{"compound": "Ba6Bi4O", "space_group": "P4/mnc", "method": "r2SCAN+rVV10", "main component V_zz of the EFG tensor at Bi [×10²¹ V/m²]": 59.2, "Bi quadrupolar asymmetry parameter η_Q": 0.58, "absolute value of eQV_zz/h at the bismuth nucleus [MHz]": 604, "frequency of the uppermost Bi NQR line [MHz]": 97.9, "main component V_zz of the EFG tensor at O [×10²¹ V/m²]": -4.49, "O quadrupolar asymmetry parameter η_Q": 0.01}
{"compound": "NaU3O8", "space_group": "P-62m", "method": "r2SCAN+U", "main component V_zz of the EFG tensor at Na [×10²¹ V/m²]": 0.84, "Na quadrupolar asymmetry parameter η_Q": 0.00, "absolute value of eQV_zz/h at the sodium nucleus [MHz]": 2.12, "frequency of the uppermost Na NQR line [MHz]": 1.06}
{"compound": "Rb2CaVCl6", "space_group": "Fm-3m", "method": "r2SCAN+U+rVV10", "main component V_zz of the EFG tensor at Cl [×10²¹ V/m²]": 6.42, "Cl quadrupolar asymmetry parameter η_Q": 0.00, "absolute value of eQV_zz/h at the chlorine nucleus [MHz]": 12.7, "frequency of the uppermost Cl NQR line [MHz]": 6.34}
{"compound": "Rb5KH6", "space_group": "C2/m", "method": "r2SCAN+rVV10", "main component V_zz of the EFG tensor at K [×10²¹ V/m²]": -0.085, "K quadrupolar asymmetry parameter η_Q": 0.69, "absolute value of eQV_zz/h at the potassium nucleus [MHz]": 0.124, "frequency of the uppermost K NQR line [MHz]": 0.067}
{"compound": "K6H2I3Br", "space_group": "C2/m", "method": "r2SCAN+rVV10", "main component V_zz of the EFG tensor at H [×10²¹ V/m²]": -0.017, "H quadrupolar asymmetry parameter η_Q": 0.41, "absolute value of eQV_zz/h at the hydrogen nucleus [MHz]": 0.0012, "frequency of the uppermost H NQR line [MHz]": 0.001, "main component V_zz of the EFG tensor at Br [×10²¹ V/m²]": -4.30, "Br quadrupolar asymmetry parameter η_Q": 0.01}
{"compound": "TiVCP", "space_group": "P-3m1", "method": "r²SCAN", "main component V_zz of the EFG tensor at Ti [×10²¹ V/m²]": 0.18, "Ti quadrupolar asymmetry parameter η_Q": 0.00, "absolute value of eQV_zz/h at the titanium nucleus [MHz]": 1.10, "frequency of the uppermost Ti NQR line [MHz]": 0.235, "main component V_zz of the EFG tensor at V [×10²¹ V/m²]": -0.43, "V quadrupolar asymmetry parameter η_Q": 0.00}
{"compound": "Pd3Ga2S2", "space_group": "R-3m", "method": "r²SCAN", "main component V_zz of the EFG tensor at S [×10²¹ V/m²]": 1.67, "S quadrupolar asymmetry parameter η_Q": 0.00, "absolute value of eQV_zz/h at the sulfur nucleus [MHz]": 2.80, "frequency of the uppermost S NQR line [MHz]": 1.40}
{"compound": "CoRh4Pt5", "space_group": "Pmmm", "method": "r²SCAN", "main component V_zz of the EFG tensor at Co [×10²¹ V/m²]": -4.60, "absolute value of eQV_zz/h at the cobalt nucleus [MHz]": 46.7, "frequency of the uppermost Co NQR line [MHz]": 10.0}
{"compound": "Sc4Pt3Al16", "space_group": "P4/mmm", "method": "r²SCAN", "main component V_zz of the EFG tensor at Sc [×10²¹ V/m²]": 1.73, "Sc quadrupolar asymmetry parameter η_Q": 0.95, "absolute value of eQV_zz/h at the scandium nucleus [MHz]": 9.18, "frequency of the uppermost Sc NQR line [MHz]": 1.78}
{"compound": "RhPd2Al4", "space_group": "Cmmm", "method": "r²SCAN", "main component V_zz of the EFG tensor at Pd [×10²¹ V/m²]": 5.05, "Pd quadrupolar asymmetry parameter η_Q": 0.39, "absolute value of eQV_zz/h at the palladium nucleus [MHz]": 80.5, "frequency of the uppermost Pd NQR line [MHz]": 23.5}
{"compound": "ordered Rb0.25Na0.75NO3", "space_group": "R32", "method": "r²SCAN", "main component V_zz of the EFG tensor at Rb [×10²¹ V/m²]": -4.11, "Rb quadrupolar asymmetry parameter η_Q": 0.00, "absolute value of eQV_zz/h at the rubidium nucleus [MHz]": 13.3, "frequency of the uppermost Rb NQR line [MHz]": 6.63, "main component V_zz of the EFG tensor at Na [×10²¹ V/m²]": -0.22, "Na quadrupolar asymmetry parameter η_Q": 0.69}
{"compound": "o-ScRuSi", "method": "r²SCAN", "main component V_zz of the EFG tensor at Sc [×10²¹ V/m²]": -1.39, "Sc quadrupolar asymmetry parameter η_Q": 0.53, "absolute value of eQV_zz/h at the scandium nucleus [MHz]": 7.42, "frequency of the uppermost Sc NQR line [MHz]": 1.54, "main component V_zz of the EFG tensor at Ru [×10²¹ V/m²]": 4.04, "Ru quadrupolar asymmetry parameter η_Q": 0.31}
{"compound": "SrWMnP2", "space_group": "I-4m2", "method": "r²SCAN", "main component V_zz of the EFG tensor at Sr [×10²¹ V/m²]": -4.33, "Sr quadrupolar asymmetry parameter η_Q": 0.00, "absolute value of eQV_zz/h at the strontium nucleus [MHz]": 31.9, "frequency of the uppermost Sr NQR line [MHz]": 5.32, "main component V_zz of the EFG tensor at W [×10²¹ V/m²]": 9.71, "W quadrupolar asymmetry parameter η_Q": 0.00}
{"compound": "Mg4Ag5In", "space_group": "P4/mmm", "method": "r²SCAN", "main component V_zz of the EFG tensor at In [×10²¹ V/m²]": -4.83, "In quadrupolar asymmetry parameter η_Q": 0.00, "absolute value of eQV_zz/h at the indium nucleus [MHz]": 90.1, "frequency of the uppermost In NQR line [MHz]": 15.0}
{"compound": "Cu2ZrTeSeS", "space_group": "C2/m", "method": "r²SCAN", "main component V_zz of the EFG tensor at Zr [×10²¹ V/m²]": -3.86, "Zr quadrupolar asymmetry parameter η_Q": 0.72, "absolute value of eQV_zz/h at the zirconium nucleus [MHz]": 16.4, "frequency of the uppermost Zr NQR line [MHz]": 4.55, "main component V_zz of the EFG tensor at Te [×10²¹ V/m²]": -17.0, "Te quadrupolar asymmetry parameter η_Q": 0.87}
{"compound": "Sc2NiAg", "space_group": "P4/mmm", "method": "r²SCAN", "main component V_zz of the EFG tensor at Sc [×10²¹ V/m²]": 0.25, "Sc quadrupolar asymmetry parameter η_Q": 0.50, "absolute value of eQV_zz/h at the scandium nucleus [MHz]": 1.33, "frequency of the uppermost Sc NQR line [MHz]": 0.278, "main component V_zz of the EFG tensor at Ag [×10²¹ V/m²]": 0.13, "Ag quadrupolar asymmetry parameter η_Q": 0.00}
{"compound": "Na2LiNp3Se6", "space_group": "C2/m", "method": "r2SCAN+rVV10", "main component V_zz of the EFG tensor at Na [×10²¹ V/m²]": 0.03, "Na quadrupolar asymmetry parameter η_Q": 0.39, "absolute value of eQV_zz/h at the sodium nucleus [MHz]": 0.076, "frequency of the uppermost Na NQR line [MHz]": 0.039, "main component V_zz of the EFG tensor at Li [×10²¹ V/m²]": 0.00}
{"compound": "Cd4Be3Si3O12S", "space_group": "P-43n", "method": "r²SCAN", "main component V_zz of the EFG tensor at S [×10²¹ V/m²]": 0.00}
{"compound": "Y2Pd5In", "space_group": "I4mm", "method": "r²SCAN", "main component V_zz of the EFG tensor at Y [×10²¹ V/m²]": -2.74, "Y quadrupolar asymmetry parameter η_Q": 0.74, "main component V_zz of the EFG tensor at In [×10²¹ V/m²]": 6.11, "In quadrupolar asymmetry parameter η_Q": 0.00, "absolute value of eQV_zz/h at the indium nucleus [MHz]": 114, "frequency of the uppermost In NQR line [MHz]": 19.0}
{"compound": "C13H14CuN4O2S", "space_group": "P-1", "method": "r2SCAN+rVV10", "main component V_zz of the EFG tensor at Cu [×10²¹ V/m²]": 5.57, "Cu quadrupolar asymmetry parameter η_Q": 0.29, "absolute value of eQV_zz/h at the copper nucleus [MHz]": 29.6, "frequency of the uppermost Cu NQR line [MHz]": 15.0, "main component V_zz of the EFG tensor at S [×10²¹ V/m²]": 19.8, "S quadrupolar asymmetry parameter η_Q": 0.26}
{"compound": "TlAlIrO6", "space_group": "P-31c", "method": "r²SCAN", "main component V_zz of the EFG tensor at Tl [×10²¹ V/m²]": -4.95, "Tl quadrupolar asymmetry parameter η_Q": 0.41, "main component V_zz of the EFG tensor at Al [×10²¹ V/m²]": 0.40, "Al quadrupolar asymmetry parameter η_Q": 0.19, "absolute value of eQV_zz/h at the aluminum nucleus [MHz]": 1.41, "frequency of the uppermost Al NQR line [MHz]": 0.420}
{"compound": "CsHgPaBr6", "space_group": "P-31c", "method": "r2SCAN+rVV10", "main component V_zz of the EFG tensor at Cs [×10²¹ V/m²]": -1.65, "Cs quadrupolar asymmetry parameter η_Q": 0.00, "absolute value of eQV_zz/h at the cesium nucleus [MHz]": 0.137, "frequency of the uppermost Cs NQR line [MHz]": 0.029, "main component V_zz of the EFG tensor at Pa [×10²¹ V/m²]": 1.58, "Pa quadrupolar asymmetry parameter η_Q": 0.00}
{"compound": "Ce2Cr2Si2C", "space_group": "C2/m", "method": "r²SCAN", "main component V_zz of the EFG tensor at C [×10²¹ V/m²]": -3.08, "C quadrupolar asymmetry parameter η_Q": 0.38}
{"compound": "ZnIn2Te4", "space_group": "P-42m", "method": "r2SCAN+rVV10", "main component V_zz of the EFG tensor at Zn [×10²¹ V/m²]": 0.78, "Zn quadrupolar asymmetry parameter η_Q": 0.00, "absolute value of eQV_zz/h at the zinc nucleus [MHz]": 2.31, "frequency of the uppermost Zn NQR line [MHz]": 0.692, "main component V_zz of the EFG tensor at In [×10²¹ V/m²]": -1.46, "In quadrupolar asymmetry parameter η_Q": 0.35}
{"compound": "BaPdGe2", "space_group": "Cmcm", "method": "r²SCAN", "main component V_zz of the EFG tensor at Ba [×10²¹ V/m²]": 2.80, "Ba quadrupolar asymmetry parameter η_Q": 0.18, "absolute value of eQV_zz/h at the barium nucleus [MHz]": 16.0, "frequency of the uppermost Ba NQR line [MHz]": 8.03, "main component V_zz of the EFG tensor at Pd [×10²¹ V/m²]": -3.31, "Pd quadrupolar asymmetry parameter η_Q": 0.83}
{"compound": "FrHgF3", "space_group": "Pm-3m", "method": "r²SCAN", "main component V_zz of the EFG tensor at Fr [×10²¹ V/m²]": 0.00, "main component V_zz of the EFG tensor at Hg [×10²¹ V/m²]": 0.00, "main component V_zz of the EFG tensor at F [×10²¹ V/m²]": 12.3, "F quadrupolar asymmetry parameter η_Q": 0.00}
{"compound": "NaNi(SO4)F", "space_group": "C2/c", "method": "r2SCAN+U", "main component V_zz of the EFG tensor at Na [×10²¹ V/m²]": 1.62, "Na quadrupolar asymmetry parameter η_Q": 0.97, "absolute value of eQV_zz/h at the sodium nucleus [MHz]": 4.08, "frequency of the uppermost Na NQR line [MHz]": 2.34, "main component V_zz of the EFG tensor at Ni [×10²¹ V/m²]": -6.39, "Ni quadrupolar asymmetry parameter η_Q": 0.26}
{"compound": "K3Ca2PdO6", "space_group": "C2/m", "method": "r²SCAN", "main component V_zz of the EFG tensor at Ca [×10²¹ V/m²]": 3.44, "Ca quadrupolar asymmetry parameter η_Q": 0.02, "absolute value of eQV_zz/h at the calcium nucleus [MHz]": 3.40, "frequency of the uppermost Ca NQR line [MHz]": 0.728}
{"compound": "BaYAu2", "space_group": "P4/mmm", "method": "r²SCAN", "main component V_zz of the EFG tensor at Ba [×10²¹ V/m²]": -11.9, "Ba quadrupolar asymmetry parameter η_Q": 0.00, "absolute value of eQV_zz/h at the barium nucleus [MHz]": 68.1, "frequency of the uppermost Ba NQR line [MHz]": 34.0, "main component V_zz of the EFG tensor at Y [×10²¹ V/m²]": 5.03, "Y quadrupolar asymmetry parameter η_Q": 0.00}
{"compound": "CaNi2RhB", "space_group": "P4/mmm", "method": "r²SCAN", "main component V_zz of the EFG tensor at Ca [×10²¹ V/m²]": 1.30, "Ca quadrupolar asymmetry parameter η_Q": 0.00, "absolute value of eQV_zz/h at the calcium nucleus [MHz]": 1.28, "frequency of the uppermost Ca NQR line [MHz]": 0.275, "main component V_zz of the EFG tensor at Ni [×10²¹ V/m²]": 2.07, "Ni quadrupolar asymmetry parameter η_Q": 0.56}
{"compound": "LiMnBr4", "space_group": "P2/m", "method": "r2SCAN+U+rVV10", "main component V_zz of the EFG tensor at Li [×10²¹ V/m²]": -0.02, "main component V_zz of the EFG tensor at Mn [×10²¹ V/m²]": 1.35, "Mn quadrupolar asymmetry parameter η_Q": 0.28, "absolute value of eQV_zz/h at the manganese nucleus [MHz]": 10.7, "frequency of the uppermost Mn NQR line [MHz]": 3.17}
{"compound": "Hf2ZrFe3", "space_group": "P4/mmm", "method": "r²SCAN", "main component V_zz of the EFG tensor at Hf [×10²¹ V/m²]": 3.27, "Hf quadrupolar asymmetry parameter η_Q": 0.00, "absolute value of eQV_zz/h at the hafnium nucleus [MHz]": 266, "frequency of the uppermost Hf NQR line [MHz]": 57.0, "main component V_zz of the EFG tensor at Zr [×10²¹ V/m²]": 0.22, "Zr quadrupolar asymmetry parameter η_Q": 0.00}